Computed values

Ga1 Mn3 V2 [No. 65] | r2SCAN + spin-orbit coupling | V orbital moment for magnetization along the a axis: -0.022 μ_B | orbital magnetic moment of vanadium with spins along the b axis: -0.022 μ_B
Al4 Mn3 Ni1 [No. 47] | r2SCAN + spin-orbit coupling | orbital magnetic moment of nickel with spins along the b axis: 0.026 μ_B
Co2 Ni1 [No. 62] | r2SCAN + spin-orbit coupling | orbital magnetic moment of nickel with spins along the b axis: 0.041 μ_B | Ni orbital moment for magnetization along the c axis: 0.038 μ_B
Ga1 V1 [No. 11] | r2SCAN + spin-orbit coupling | orbital magnetic moment of vanadium with spins along the b axis: -0.020 μ_B